Calculated properties

compound	symmetry	theory	magnetic moment [μB per atom]	experimental value
Heusler SnTiCo2	#225	DFT-r2SCAN	0.50	saturation moment per atom = 0.5 μB (low temperature compared to Tc, SQUID magnetometry)
ilmenite cadmium titanate	-	DFT-HSE06	0.00	-
Ni9Ti2Hf	#160	DFT-r2SCAN	0.00	-
germanium dichloride	#14	rev-vdW-DF2	0.00	-
Sc2NF2	#164	r²SCAN+rVV10	0.00	-
Fr2AgTaS4	Fddd	HSEsol	0.00	-
PoTe	P-3m1	DFT-r2SCAN	0.00	-
AuTh2Ge3	#44	r²SCAN+rVV10	0.00	-